Calculated properties

r²SCAN predicts that InPd₅Sn [#123] has a resistivity–mean free path product along the worst axis of 16.8 ×10⁻¹⁶ Ω m².
r²SCAN gives Zr4GaC2P [P-6m2] a resistivity–mean free path product along the worst axis of 125 ×10⁻¹⁶ Ω m².
r²SCAN predicts that B₂Rh₂Zn [#139] has a resistivity–mean free path product along the worst axis of 50.8 ×10⁻¹⁶ Ω m².
r²SCAN gives Al₂GaYbZn [#107] a resistivity–mean free path product along the worst axis of 42.9 ×10⁻¹⁶ Ω m².
r²SCAN predicts that MgCrRh6 [P4/mmm] has a resistivity–mean free path product along the worst axis of 12.0 ×10⁻¹⁶ Ω m².
r²SCAN predicts that Al₅CuNi₂Ti₂ [#127] has a resistivity–mean free path product along the worst axis of 25.8 ×10⁻¹⁶ Ω m².
r²SCAN predicts that Ce₃N₆W₂ [#139] has a resistivity–mean free path product along the worst axis of 83.0 ×10⁻¹⁶ Ω m².
r²SCAN predicts that CuRh₂Ti [#59] has a resistivity–mean free path product along the worst axis of 11.4 ×10⁻¹⁶ Ω m².